Simulation summary

formula; symmetry; system; theory; result
orthorhombic IrNb₂Ti; Ama2, #40; -; DFT-r2SCAN; "plasma frequency 4.11 eV; rms Fermi velocity ⟨v_F²⟩^(1/2) 3.85 ×10⁵ m/s; ρλ 11.9 ×10⁻¹⁶ Ω m²; ωp,min 3.94 eV; plasma frequency along the direction where it is highest 4.29 eV; product of bulk resistivity and mean free path (ρ0λ) along the optimal axis 10.8 ×10⁻¹⁶ Ω m²"
tetragonal Ag₃AsS₄; I-42m, #121; (100) facet, 14.1-Å-thick slab; PET-OMat-S+D3(BJ) (machine-learned potential); E_surf 0.5 J m⁻²